Simulation summary

S (sulfur) [#154] by the RPA on formation and cohesion (on r2SCAN's orbitals) -> RPA cohesive energy 2.70 eV per atom, random-phase-approximation (RPA) formation energy 0.04 eV per atom; vs measured: S (Fddd): cohesive energy 277 kJ/mol (enthalpy of atomisation); S (monoclinic, P21/c): formation enthalpy 0.3 kJ/mol, or 0.00311 eV/atom (relative to orthorhombic S)
CaAs2O6 [P-31m] by the RPA on formation and cohesion (on r2SCAN's orbitals) -> RPA cohesive energy 4.50 eV per atom
SnS3 [#11] by the RPA on formation and cohesion (on r2SCAN's orbitals) -> RPA cohesive energy 3.24 eV per atom